{"compound": "Rb3Cu8S6", "space_group": "C2/m, no. 12", "method": "DFT-r2SCAN", "real part of the dielectric constant at a wavelength of 633 nm": 6.9, "imaginary dielectric function ε2(633 nm)": 1.6}
{"compound": "LaMg2GeN", "space_group": "Cmcm, no. 63", "method": "DFT-r2SCAN", "real part of the dielectric constant at a wavelength of 633 nm": 17, "imaginary dielectric function ε2(633 nm)": 13}
{"compound": "Pd2RhTe4", "space_group": "C2/m", "method": "DFT-r2SCAN", "real part of the dielectric constant at a wavelength of 633 nm": -6.3, "imaginary dielectric function ε2(633 nm)": 16}
{"compound": "SrRh3Al2", "space_group": "P6/mmm, no. 191", "method": "DFT-r2SCAN", "real part of the dielectric constant at a wavelength of 633 nm": -9.1, "imaginary dielectric function ε2(633 nm)": 11}
{"compound": "LaPd2Al4Si", "space_group": "P4/nmm, no. 129", "method": "DFT-r2SCAN", "real part of the dielectric constant at a wavelength of 633 nm": 0.28, "imaginary dielectric function ε2(633 nm)": 13}
{"compound": "V3Ga (vanadium-gallium)", "space_group": "Cmcm, no. 63", "method": "DFT-r2SCAN", "real part of the dielectric constant at a wavelength of 633 nm": 4.0, "imaginary dielectric function ε2(633 nm)": 28}
{"compound": "Sn2GeSe3", "space_group": "Immm, no. 71", "method": "r²SCAN+rVV10", "real part of the dielectric constant at a wavelength of 633 nm": 14, "imaginary dielectric function ε2(633 nm)": 45}
{"compound": "La3Pt8Bi", "space_group": "R3m, no. 160", "method": "DFT-r2SCAN", "real part of the dielectric constant at a wavelength of 633 nm": 7.6, "imaginary dielectric function ε2(633 nm)": 24}